DFT results

Compound  Space group  Case  Functional  Remark  Result
Ti-Ni-Pb compound TiNi₂Pb  Fm-3m  -  r²SCAN  -  formation energy -0.14 eV/atom
Ca3LaP3  P213  -  HSE  -  calculated band gap 1.89 eV
calcium yttrium selenide (CaY₂Se₄)  Imma  -  r2SCAN+rVV10  -  mean phonon frequency (Ca) 175 cm-1; mean phonon frequency (Y) 145 cm-1; mean phonon frequency (Se) 136 cm-1
manganese aluminum telluride (MnAl₂Te₄)  I-4  -  r2SCAN+rVV10  -  formation energy -0.55 eV/atom
PdAgTeO₆  P-31c  -  r²SCAN  -  density 6.60 g/cm³
calcium plutonium iodide (CaPuI₆)  R-3  -  r2SCAN+rVV10  -  hole mass (in the ab plane) 4.8 m_e; hole mass (along c) 1.5 m_e
manganese vanadium nitride (MnV₁₁N₆)  Cm  -  r²SCAN  -  density 6.23 g/cm³; energy above competing phases 39 meV/atom; cohesive energy 5.65 eV/atom; states at Fermi level 0.54 per eV per atom
AuAgBa₂Te₂F₂  P-4m2  -  HSE  -  volume 24.8 Å³/atom
IrRbCsCl₄Br₂  I-4m2  -  r²SCAN  -  volume 30.2 Å³/atom
scandium palladium antimonide (ScPd₈Sb₂)  Immm  -  r²SCAN  -  interband ε2 (3 eV) 12; interband ε2 (5 eV) 7.2
MoY₂SiO₈  I-4  hole transport  HSE06+SOC  The holes are so heavy that they may hop rather than move in bands, which the calculation assumes  highest power factor over relaxation time (300 K) 21 ×10¹⁰ W/(m K² s); highest power factor over relaxation time (600 K) 21 ×10¹⁰ W/(m K² s); highest power factor over relaxation time (900 K) 21 ×10¹⁰ W/(m K² s)
Pb3Zn2Se2Te3  Imm2  -  r²SCAN  doubtful: the gap is so narrow that the bands may be inverted  electron effective mass 0.72 m_e
copper indium aluminum sulfide (CuInAl₄S₈)  R3m  -  r²SCAN  -  largest longitudinal e 0.11 C/m²; largest longitudinal d 0.7 pC/N; largest shear d 1.2 pC/N; size of hydrostatic d 0.5 pC/N; largest longitudinal g 6.7 mV m/N; largest thickness coupling k2 0.1 %
amorphous Hf₂₆.₁Mg₁₂.₉O₅₃.₁N₇.₉  -  -  r2SCAN+rVV10  a learned potential made the glass  electronic dielectric constant 4.35; static dielectric constant 19.3
Tl2SnVF6  Pmmn  -  r2SCAN+U  -  Curie temperature 0.67 K; mean field temperature 1.3 K; Curie Weiss temperature 1.3 K; magnon bandwidth 0.45 meV
Cu₂LiSbS₄  I-42m  -  r²SCAN  -  energy above hull 14 meV/atom; cohesive energy 3.50 eV/atom; density 3.97 g/cm³; formation energy with spin-orbit coupling -0.532 eV/atom
AmBiCaBaO₆  P-1  -  r²SCAN  -  mean Bader charge (Ba) 1.57 e; mean Bader charge (Ca) 1.62 e; mean Bader charge (Bi) 1.98 e; mean Bader charge (Am) 2.37 e; mean Bader charge (O) -1.26 e
Mg2NbVO6  R3  -  r2SCAN+U  -  largest spin moment within a sphere 1.50 μB
Zr-Ir-Pd-Cu compound ZrIrPdCu  Pmmm  -  r²SCAN  -  elastic constant (C44) 113 GPa; elastic constant (C55) 88.3 GPa; elastic constant (C66) 120 GPa
Ga₅InBAs₇  R3m  -  PET-OMAD-S (machine-learned potential)  -  bulk modulus 67 GPa
MnPd7  Fm-3m  -  r²SCAN  metallic, and in good metals electrons carry most of the heat  bulk over shear modulus 3.06; longitudinal sound speed 4.76 km/s; transverse sound speed 2.27 km/s; mean sound speed 2.55 km/s; Debye temperature 309 K; minimum lattice thermal conductivity 0.85 W/(m K)
RhO₂/diamond (111) interface  -  -  r²SCAN  -  interface energy 2.12 J/m²
SiTeS  P2₁/c  -  r2SCAN+rVV10  -  energy above hull 28 meV/atom; cohesive energy 3.86 eV/atom; density 3.57 g/cm³; formation energy with spin-orbit coupling -0.385 eV/atom
MgGaRhO4  Imma  -  r²SCAN  -  strongest infrared line 543 cm-1; strongest infrared line's intensity 788 km/mol; total infrared intensity 4083 km/mol; highest polar longitudinal frequency 739 cm-1